- MnPdGe (P-62m): r²SCAN intensity reflection coefficient at 450 nm 48 %, intensity reflection coefficient at 550 nm 50 %, intensity reflection coefficient at 633 nm 54 %, intensity reflection coefficient at 650 nm 55 %
- Ga<sub>4</sub>Ir<sub>3</sub>RuY<sub>2</sub> (P-4m2, tetragonal): r²SCAN intensity reflection coefficient at 450 nm 57 %, intensity reflection coefficient at 550 nm 56 %, intensity reflection coefficient at 633 nm 58 %, intensity reflection coefficient at 650 nm 58 %
- Tb<sub>2</sub>CoGa<sub>8</sub> (P4/mmm, No. 123): r²SCAN intensity reflection coefficient at 450 nm 61 %, intensity reflection coefficient at 550 nm 62 %, intensity reflection coefficient at 633 nm 64 %, intensity reflection coefficient at 650 nm 64 %
- Ga<sub>2</sub>IrRuCa (P4/nmm, tetragonal): r²SCAN intensity reflection coefficient at 450 nm 56 %, intensity reflection coefficient at 550 nm 62 %, intensity reflection coefficient at 633 nm 64 %, intensity reflection coefficient at 650 nm 65 %